Computed values

compound; symmetry; theory; energy to lift an f electron into the empty bands, in the Hubbard-I limit [eV]
tetragonal Ag₅SmSb₂; P4/nmm; PBEsol; 5.9